Simulation summary

## Li-Sn compound Li2Sn (Fm-3m, #225)
DFT-PBEsol results
volume of the unit cell: 270.3 Å³
number of formula units Z: 4

## In5AlAs2P4 (Pmm2, #25)
DFT-PBEsol results
volume of the unit cell (Z = 1): 304.4 Å³

## CsNaMoCl6 (P312)
MACE-MPA-0 (machine-learned potential) results
volume of the unit cell: 320.4 Å³
number of formula units Z: 1

## Sr-Li-In-Pd compound SrLiIn4Pd2 (Immm, #71)
DFT-r2SCAN results
volume of the unit cell: 356.7 Å³
number of formula units Z: 2